Within DFT-r2SCAN, Sc₄PTe₂Se [P2/m] is found to have a colour CIELAB (L*) of 61, a colour CIELAB (a*) of 4, a colour CIELAB (b*) of 5 and a colour CIELAB (C*) of 6.
Within DFT-PBEsol, V₂RhC [R3m] is found to have an energy of formation of -0.53 eV/atom.